Computed values

r2SCAN with HSE06 band edges predicts that N on O's site in SrZr4(PO4)6 (R-3) (site 18f at 0.0 0.18 0.09) has a (0/+) thermodynamic transition level above the valence band edge of 1.50 eV, a (0/+) thermodynamic transition level below the conduction band edge of 4.91 eV, a (−/0) thermodynamic transition level above the valence band edge of 2.70 eV and a (−/0) thermodynamic transition level below the conduction band edge of 3.71 eV.